Computed values

Q: What does DFT-r2SCAN give for rhombohedral Li8ZrO6 [R-3]?
A: The Zr 4d orbital occupancy per atom is 1.9, the occupied Zr 4d band centre relative to the VBM is -2.48 eV, the O 2p orbital occupancy per atom is 5.3 and the occupied O 2p band centre relative to the VBM is -1.36 eV.